Ge1 Ir2 Sn3 in R3m
functional: r²SCAN
total spin moment: 0.00 μB/formula unit

Br1 Dy4 S3 in P6_3/mmc
functional: r²SCAN
remark: 4f moments left out
total spin moment: 0.00 μB/formula unit

WNi14Ga in P4/mmm
functional: r²SCAN
total spin moment: 6.02 μB/formula unit

Ca2 Mn1 N2 in C2/m
functional: rMS-RPBEl
total spin moment: 0.00 μB/formula unit